compound & space group & case & theory & remark & result \\
\hline
KRhPbH6 & F-43m & - & r2SCAN + spin-orbit coupling & - & r2SCAN band gap with spin-orbit coupling 1.97 eV \\
MgZn7O8 & Cm & electrons & HSE06 + spin-orbit coupling & - & Seebeck coefficient at 900 K and a carrier concentration of 1e+18 cm⁻³ -469 μV K⁻¹; Seebeck coefficient at 900 K and a carrier concentration of 1e+19 cm⁻³ -275 μV K⁻¹; Seebeck coefficient at 900 K and a carrier concentration of 1e+20 cm⁻³ -109 μV K⁻¹ \\
SrPbCu2O2S2 & P3m1 & - & rVV10 & without LO-TO splitting & highest phonon wavenumber at q = 0 (without LO–TO splitting) 471 cm-1 \\
Mn$_{13}$Al$_{4}$Sb$_{2}$Si$_{2}$O$_{28}$ & C2/m, monoclinic & - & r2SCAN+U & - & calculated change in the smallest direct energy gap per unit volumetric strain -0.61 eV; logarithmic derivative of the magnetic moment with respect to volume 0.10; bulk modulus −V(∂P/∂V) 140 GPa \\
CaIrRuSi2 & I-4m2 & - & revTPSS & - & calculated band gap 0.00 eV \\
Ti6Pb2O & P-3m1 & Mn substituting for Pb, 1 in 6 & LDA & - & N(E) within ~0.4 eV of E$_{F}$ 1.088 states/eV per atom; DOS spin polarization near E$_{F}$ 5.09 %; net spin magnetisation per cell 2.995 Bohr magnetons; largest single-site spin moment (m$_{max}$) 3.303 Bohr magnetons \\
fcc Co (100) on a tetragonal BaTiO$_{3}$ (100) substrate & - & - & r2SCAN+rVV10 & this method failed a lab check: work of separation & work of separation W$_{sep}$ 1.99 J m⁻² \\
AgV$_{2}$(P$_{2}$O$_{7}$)$_{2}$ & P$\bar{1}$, triclinic & - & r2SCAN+U & - & energy above hull (E$_{hull}$) 0.0 meV per atom; ρ 3.61 g/cc \\